Crystal & Symmetry & Theory & Result \\
\hline
tetragonal PuMo$_{2}$Si$_{2}$C & P4/mmm & r2SCAN & unit cell volume 93.78 Å³; number of formula units Z 1 \\
Y2BiP3 & P-6m2 & PBEsol & unit cell volume (6 atoms) 140.6 Å³ \\
orthorhombic Al$_{2}$GaPAs$_{2}$ & Imm2 & MACE-MPA-0 (machine-learned potential) & unit-cell volume 270.4 Å³; number of formula units Z 2 \\
LaSnO & P4/nmm & PBEsol & unit cell volume 135.9 Å³; number of formula units Z 2 \\
monoclinic Bi$_{5}$Fe$_{2}$O$_{12}$ & C2/m & r2SCAN & unit cell volume (Z = 2) 520.2 Å³; volume per atom 13.69 Å³ \\
Pt2AuAg8 & C2/m & PBEsol & volume of the unit cell (Z = 2) 358.2 Å³ \\
monoclinic Na$_{4}$FeO$_{3}$ & Cc & r2SCAN+U & unit cell volume 471.4 Å³; number of atoms in the cell 32 \\
orthorhombic In$_{2}$Ga$_{2}$P$_{3}$Bi & Cmm2 & r2SCAN & volume of the unit cell 409.8 Å³; number of formula units Z 2 \\